{"compound": "ordered Sn0.2Si0.3Ge0.5", "space_group": "I-4m2, tetragonal", "method": "PBEsol", "volume of the unit cell [Å³]": 478.5, "number of atoms in the cell": 20}
{"compound": "barium bismuth oxide (Ba4Bi2O9)", "space_group": "P-1, triclinic", "method": "r2SCAN", "volume of the unit cell [Å³]": 525.9, "number of formula units Z": 2, "volume per atom [Å³]": 17.53}
{"compound": "Rh5AuC4", "space_group": "P-3", "method": "r2SCAN", "volume of the unit cell [Å³]": 766.2, "number of atoms in the cell": 60}
{"compound": "MgZn2AsClI2", "space_group": "Pm, monoclinic", "method": "BEEF-vdW", "volume of the unit cell [Å³]": 230.1, "number of formula units Z": 1, "volume per atom [Å³]": 32.86}
{"compound": "violarite (FeNi2S4)", "method": "MACE-MPA-0 (machine-learned potential)", "volume of the unit cell (Z = 8) [Å³]": 823.3}
{"compound": "barium tungsten indium phosphide (Ba3WInP4)", "space_group": "P21/c, monoclinic", "method": "r2SCAN", "volume of the unit cell [Å³]": 1189, "number of formula units Z": 4}
{"compound": "copper mercury gallium telluride (CuHg2GaTe4)", "space_group": "I-42m, tetragonal", "method": "optPBE-vdW", "volume of the unit cell (16 atoms) [Å³]": 525.7}
{"compound": "SrRu2SiGe", "space_group": "I4mm", "method": "r2SCAN", "volume of the unit cell (Z = 2) [Å³]": 187.6}
{"compound": "rhombohedral NaNbO3", "space_group": "R3c, rhombohedral", "method": "PET-MAD-S 1.6 (machine-learned potential)", "volume of the unit cell (hexagonal axes, 30 atoms) [Å³]": 358.1, "volume per atom [Å³]": 11.94}
{"compound": "scandium tin oxide (Sc2SnO2)", "space_group": "I4/mmm, tetragonal", "method": "r2SCAN", "volume of the unit cell [Å³]": 170.5, "number of atoms in the cell": 10}
{"compound": "Zr2WCr2Mo", "space_group": "C2/m", "method": "r2SCAN", "volume of the unit cell [Å³]": 200.2, "number of formula units Z": 2}
{"compound": "Ni2RhIrAl4 intermetallic", "space_group": "R-3m, rhombohedral", "method": "r2SCAN", "volume of the unit cell (hexagonal axes, 24 atoms) [Å³]": 304.6}
{"compound": "Pb2STe", "space_group": "Cm", "method": "PBEsol", "volume of the unit cell [Å³]": 932.4, "number of atoms in the cell": 32}
{"compound": "Sr3PdSn3Bi2 intermetallic", "space_group": "P-62m, hexagonal", "method": "PBEsol", "volume of the unit cell (9 atoms) [Å³]": 261.7, "volume per atom [Å³]": 29.08}
{"compound": "Ni3Fe", "space_group": "C2/m", "method": "EAM (force field)", "volume of the unit cell (Z = 2) [Å³]": 88.46}
{"compound": "Pa3As", "space_group": "Pm-3m", "method": "PBE", "volume of the unit cell [Å³]": 88.76, "number of atoms in the cell": 4}